First-principles data

Task: estimate the r²SCAN result for Li₃Cl₂At (space group Imm2) ((001) in-plane biaxial strain of +2.4%).
Answer: theoretical bandgap energy 4.03 eV

Q: What does r²SCAN give for HfTaMoRu (space group P4mm)?
A: The theoretical bandgap energy is 0.00 eV.

Q: What does HSE06 give for Ba2NpZrO6 (space group C2/m)?
A: The theoretical bandgap energy is 3.74 eV.

Q: What does HSE06 give for Sn₂P₅O₁₅ (space group Pc)?
A: The theoretical bandgap energy is 1.78 eV.

Task: estimate the HSE06 result for C₉H₈N₂O (space group P1̄).
Answer: theoretical bandgap energy 3.33 eV

Q: What does HSE06 give for manganese(II) phosphide (Mn₃P₂) (space group Pnma)?
A: The theoretical bandgap energy is 0.00 eV.

Q: What does r²SCAN+rVV10 give for NiBi₂ (space group C2/m)?
A: The theoretical bandgap energy is 0.00 eV.

Task: estimate the HSE06 result for Zr₂Sb₂S₇ (space group Imm2).
Answer: theoretical bandgap energy 1.61 eV